Ba2Zn4Ge3Bi (space group #115) by DFT-r2SCAN -> energy above the convex hull 47 meV/atom, E_coh 2.81 eV atom⁻¹, density of states at the Fermi level 0.20 per eV per atom, γ_bare 4.7 mJ/(mol K²), calculated density 6.87 g/cm^3, ΔE_f with SOC -0.415 eV atom⁻¹
CoRhTe6 (cobalt rhodium telluride) (space group #148) by DFT-r2SCAN -> energy above the convex hull 85 meV/atom, E_coh 3.13 eV atom⁻¹, density of states at the Fermi level 0.38 per eV per atom, γ_bare 7.04 mJ/(mol K²), calculated density 7.96 g/cm^3, ΔE_f with SOC -0.157 eV atom⁻¹
intermetallic Ca12PdZn6 (space group #204) by DFT-r2SCAN -> energy above the convex hull 83 meV/atom, E_coh 2.16 eV atom⁻¹, density of states at the Fermi level 0.83 per eV per atom, γ_bare 37.2 mJ/(mol K²), calculated density 2.90 g/cm^3
Tb4Fe3B6 (space group C2/m) by DFT-r2SCAN -> energy above the convex hull 70 meV/atom, density of states at the Fermi level 0.28 per eV per atom, γ_bare 8.6 mJ/(mol K²), calculated density 7.99 g/cm^3, net magnetic moment excluding 4f moments 0.00 μB per formula unit
2H-AgNiO2 (space group P63/mmc) by r²SCAN+U -> energy above the convex hull 0.0 meV/atom, density of states at the Fermi level 0.33 per eV per atom, γ_bare 3.16 mJ/(mol K²), calculated density 7.18 g/cm^3
Hf3CSe3 (space group #11) by DFT-r2SCAN -> energy above the convex hull 29 meV/atom, E_coh 6.28 eV atom⁻¹, density of states at the Fermi level 0.20 per eV per atom, γ_bare 3.36 mJ/(mol K²), calculated density 9.58 g/cm^3, ΔE_f with SOC -1.381 eV atom⁻¹
intermetallic Y3Pt2Au (space group #123) by DFT-r2SCAN -> energy above the convex hull 67 meV/atom, E_coh 5.68 eV atom⁻¹, density of states at the Fermi level 0.56 per eV per atom, γ_bare 7.98 mJ/(mol K²), calculated density 10.86 g/cm^3, ΔE_f with SOC -1.142 eV atom⁻¹
Lu2MgGe2 (space group P4/mbm) by DFT-r2SCAN -> energy above the convex hull 0.0 meV/atom, E_coh 4.41 eV atom⁻¹, density of states at the Fermi level 0.24 per eV per atom, γ_bare 2.80 mJ/(mol K²), calculated density 8.27 g/cm^3
Pb2MgIrO6 (lead magnesium iridium oxide) (space group #14) by DFT-r2SCAN -> energy above the convex hull 45 meV/atom, E_coh 4.59 eV atom⁻¹, density of states at the Fermi level 0.06 per eV per atom, γ_bare 1.4 mJ/(mol K²), calculated density 9.68 g/cm^3, ΔE_f with SOC -1.377 eV atom⁻¹
intermetallic Mg6Rh5Ag (space group #65) by DFT-r2SCAN -> energy above the convex hull 0.0 meV/atom, E_coh 3.82 eV atom⁻¹, density of states at the Fermi level 0.39 per eV per atom, γ_bare 11.0 mJ/(mol K²), calculated density 7.02 g/cm^3
intermetallic Sr4Cu2Al3 (space group #12) by DFT-r2SCAN -> energy above the convex hull 73 meV/atom, E_coh 3.02 eV atom⁻¹, density of states at the Fermi level 0.57 per eV per atom, γ_bare 12.06 mJ/(mol K²), calculated density 3.65 g/cm^3
Ni2P (space group Fm-3m) by DFT-r2SCAN -> energy above the convex hull 0.0 meV/atom, E_coh 4.75 eV atom⁻¹, density of states at the Fermi level 0.76 per eV per atom, γ_bare 5.40 mJ/(mol K²), calculated density 7.00 g/cm^3 [experiment: Ni2P (hexagonal, P-62m): density 7.33 g/cm³]